Pt₃In₃BC in Amm2 was studied in GGA-PBE, where its volume of the conventional unit cell (16 atoms) equals 344.7 Å³.
C₁₄H₁₆Cl₂N₂O₆ in P1̄ was studied in rVV10, where its volume of the conventional unit cell (Z = 1) equals 379.8 Å³ and its volume per atom equals 9.494 Å³.
Ga₅BAs₆ in Pmm2 was studied in GGA-PBEsol, where its volume of the conventional unit cell equals 251.2 Å³ and its number of atoms in the cell equals 12.
ZrNbSi₂Bi₂ in P4mm was studied in PET-MAD-S 1.6 (machine-learned potential), where its volume of the conventional unit cell (6 atoms) equals 123.5 Å³ and its volume per atom equals 20.58 Å³.